First-principles data

- LiLa4AuO8 (space group Cmmm, #65): r²SCAN specific heat at constant volume at 298 K 0.329 kJ/(kg K)
- Fe3Al4Ge (space group P4/nmm, #129): r²SCAN ρ 5.76 g cm⁻³, formation energy ΔE_cp relative to the most competing phases 72 meV/atom, crystal binding energy relative to isolated atoms 4.18 eV atom⁻¹, density of states at the Fermi level 0.07 per eV per atom
- CsHSeO4 (space group P2_1/c, #14): r²SCAN magnitude of e²qQ/h at the H site 0.166 MHz, highest zero-field quadrupole resonance frequency of the H nuclei 0.131 MHz, zz component of the Se electric-field-gradient tensor in its principal axis system 10.7 ×10²¹ V/m², Se quadrupolar asymmetry parameter η_Q 0.33
- Lu5Y5Pt8Cu2Sn2Sb8 (space group I-4), temperature: 300: r²SCAN relative weight of four-phonon processes in the scattering of heat-conducting phonons at 300 K (r2SCAN Boltzmann transport) 3.0 %, phonon MFP at 50% of cumulative κ_L at 300 K from the Boltzmann transport equation with r2SCAN 97.2 nm
- YSc2S2 (space group R-3m): r²SCAN mean net atomic charge of Y from Bader analysis 1.71 e, mean net atomic charge of Sc from Bader analysis 0.83 e, mean net atomic charge of S from Bader analysis -1.69 e
- Ag2Cd3P10 (space group R3m), Se on P's site, site 9b at 0.18 0.82 0.24, in the growth that favours it most: r²SCAN with HSE06 band edges energy of defect formation with the Fermi level at the gap centre 1.37 eV
- Ba2Ag(PO4)2 (space group C2/m, #12): HSE calculated bandgap energy 2.21 eV
- Fe7Pt6 (space group R-3m, #166): r²SCAN total magnetic moment per atom 1.71 Bohr magnetons per atom
- La4InO3 (space group P6_3/mmc, #194): r²SCAN average volume per atom 21.1 Å3/atom
- Y2OS2 (space group P2_1/c, #14), sulfur self-interstitial: r²SCAN with HSE06 band edges (remark: further charges may be stable) (2+/0) transition level above the valence band 0.54 eV, (2+/0) transition level below the conduction band 3.04 eV, (0/2-) transition level above the valence band 2.58 eV, (0/2-) transition level below the conduction band 1.00 eV
- ZnMn4O5(210) (space group I-4, #82): r²SCAN+U surface ionization energy 4.56 eV
- Ru2CoCu (space group P-6m2, #187): HSE DOS within ~0.2 eV of E_F 0.597 states/eV per atom, spin polarisation of the electronic states near the Fermi level 11.74 %, maximum local spin moment 2.258 Bohr magnetons